At the r²SCAN level, PrPtGa (Pnma) shows a bulk modulus B0 of 107 GPa. At the r²SCAN level, NaY(PO4)F (C2/m) shows a mh at 21° to the (001) plane normal of 4.1 m_e, an effective mass of holes in the b direction of 13 m_e and a hole effective mass at 10° from [10−1] of 17 m_e. According to r²SCAN, Y3Ir on amorphous HfO2 (remark: a learned potential made the glass) has a work function Φ of the detached electrode of 2.93 eV. At the HSE level, Se substituting for I (site 2 of 3) in La6Ge3I5 (P-1) (1 in 10) shows a D(E) averaged from about 0.4 eV below to about 0.4 eV above EF of 0.157 states/eV per atom. At the GGA-PBEsol level, SrTiPt2Al (I-4m2) shows a mean atomic volume of 19.8 Å^3/atom. According to WC, the (110) surface of Mg2RhAu (P4/mmm) (6.9 Å film) (remark: doubtful: it includes the strain energy of another functional's geometry) has a surface energy γ of 1.51 J/m^2. At the HSEsol level, a (10-11) slab of WMoRu6 (P-3m1) (8.3 Å thick) shows a D(E) averaged from about 0.2 eV below to about 0.2 eV above EF of 0.698 states/eV per atom. At the r²SCAN level, V2CoB2 (P4/mbm) shows a lightness (L*) of 78, a CIELAB a* of 1, a CIE b* of 1 and a CIELAB chroma of 2. At the r²SCAN level, ZrTi5Al3 (P63/mcm) shows a minimum Ti–Al interatomic distance of 2.60 Å, a shortest Ti–Ti bond length of 2.82 Å and a shortest Zr–Zr bond length of 2.82 Å. At the MN15-L level, Li2TlAlSe4 (I-4) shows a directionally averaged hole effective mass (harmonic mean) of 0.590 m_e. According to r²SCAN, Ta5Ir4Pd (P4/mmm) has an average Bader volume of Ta of 13.2 Å³, an average Bader volume of Ir of 18.7 Å³ and an average Bader volume of Pd of 18.1 Å³. At the GGA-PBEsol level, CrCdInF6 (P312) shows a single-crystal elastic constant C44 of 10.18 GPa, an isotropic Poisson ratio (VRH) of 0.363, an isotropic aggregate VP of 3.311 km s⁻¹, an aggregate shear-wave velocity VS of 1.535 km s⁻¹ and a Debye temperature from elastic wave velocities of 200.4 K. At the HSE06+SOC level, electron transport in CsNa2Cl3·2H2O (C2/c) shows a Seebeck coefficient (1e+18 cm⁻³ doping, 600 K) of -472 μV/K, a Seebeck coefficient (1e+19 cm⁻³ doping, 600 K) of -277 μV/K and a Seebeck coefficient (1e+20 cm⁻³ doping, 600 K) of -109 μV/K. At the GGA-PBEsol level, AgNi2In (P63/mmc) (fixed MgNi2In cell) shows an electrical resistivity at 300 K of 13.1 micro-ohm cm. At the a photodiode's simulation (drift-diffusion, with HSE06's gap and AMSET on r2SCAN's bands) level, ZnBeO2 (Pna21) (wavelength: 193, thickness: 1200, diameter: 40, bias: 3, gap: HSE06, bands: semilocal) shows a photodetector bandwidth of 19.68 GHz, a photodiode quantum efficiency (QE) at 193 nm of 100 %, a bandwidth-efficiency product of 19.68 GHz and a J_sat of 1979.9 A/cm². At the r²SCAN level, Eu2Pt2O7 (Fd-3m) shows a magnetisation μ0M of 1.02 T and a Fermi-level spin polarization of 91 %. At the r²SCAN level, Ti3Ta2C4 (P-3m1) shows a mass per unit volume of 8.98 g/cm3, an energy relative to competing phases of 10 meV atom⁻¹, a cohesive energy (E_coh) of 7.62 eV per atom and an electronic density of states at the Fermi level N(EF) of 0.20 per eV per atom. At the r2SCAN+rVV10 with HSE06 band edges level, a tetragonal magnesium fluoride (100)/rhombohedral aluminum fluoride (01-12) junction shows a band offset VBM(MgF2) − VBM(AlF3) of -0.256 eV and a band offset CBM(MgF2) − CBM(AlF3) of -1.37 eV. According to HSE, MnAlF5 (Immm) (under biaxial strain of +2.4% in the (100) plane, other dimensions fixed) has a net magnetization of 0.71 μB/atom. At the r²SCAN level, P on Ge's site next to Sn on Ge's site in zinc-blende SiGe (F-43m) (an ordered alloy) (remark: P_Ge–Sn_Ge(+1) can rearrange into a lower defect; Sn_Ge(0) can rearrange into a lower defect) shows an association energy for P_Ge[1+] + Sn_Ge[0] ⇌ (P_Ge–Sn_Ge)[1+] (energy released on pairing) of 0.02 eV. At the r2SCAN+rVV10 level, AgGaI4 (I-4) shows a formation energy of -0.48 eV per atom. At the r²SCAN level, Ca6Pd5Zn (Immm) shows an average Bader volume of Ca of 13.8 Å³, an average Bader volume of Pd of 30.8 Å³ and an average Bader volume of Zn of 27.0 Å³. At the r2SCAN+rVV10 level, ZnIn2Se2S2 (C2) (600 K) shows a 100 × F_cubic/F_harmonic at classical thermal displacements of 28, a four-phonon share of heat-carrying phonon scattering in per cent of 16 and a percent of lattice heat conduction due to interband phonon tunneling of 4. According to r2SCAN+rVV10, Ba2CuO2Br (R-3m) has a Br 4p orbital occupancy per atom of 5.7 and a DOS-weighted average of E − E_VBM over occupied Br 4p states of -3.32 eV. At the r²SCAN level, Ca2ZnMoN4 (Pmn21) shows a highest polar longitudinal optical phonon frequency of 900 cm-1. According to r²SCAN, BaLaZn4 (P6/mmm) has an absolute value of eQV_zz/h at the lanthanum nucleus of 62.2 MHz, a highest nuclear quadrupole resonance frequency of lanthanum of 13.3 MHz, a principal component of the electric field gradient at the zinc site of 6.09 ×10²¹ V/m², a Zn quadrupolar asymmetry parameter ηQ of 0.00, an absolute value of eQV_zz/h at the zinc nucleus of 18.0 MHz and a highest nuclear quadrupole resonance frequency of zinc of 5.39 MHz. At the r²SCAN level, a neutral lithium vacancy defect (VLi) in Li2TaNbO6 (R3) (3a site (0, 0, 0), Li-rich conditions) shows an E_f of 5.58 eV. At the r2SCAN+rVV10 level, Cs3InP2 (P-1) shows a calculated minimum vertical gap between the valence and conduction bands of 1.08 eV. According to GGA-PBEsol, Ba2ZnTeO6 (Fm-3m) has a G_VRH of 62.15 GPa, a Young's modulus E in the Hill approximation of 161.1 GPa, a single-crystal elastic constant C11 of 181.6 GPa, a single-crystal elastic constant C12 of 106.8 GPa and a single-crystal elastic constant C44 of 87.34 GPa. At the r2SCAN+SOC level, electron transport in YOF (Pnma) shows a Seebeck coefficient (1e+18 cm⁻³ doping, 300 K) of -759 μV/K, a Seebeck coefficient (1e+19 cm⁻³ doping, 300 K) of -561 μV/K, a Seebeck coefficient (1e+20 cm⁻³ doping, 300 K) of -364 μV/K and a Seebeck coefficient (1e+21 cm⁻³ doping, 300 K) of -177 μV/K. According to HSE, MoO2 (P63/mmc) has a calculated VBM–CBM gap of 1.18 eV. According to LDA, ZrZnSn2 (P4/mmm) (on the lattice of ZrZnAl2) has a D(E) averaged from about 0.2 eV below to about 0.2 eV above EF of 0.459 states/eV per atom and an average Fermi velocity of 7.008 10⁵ m/s.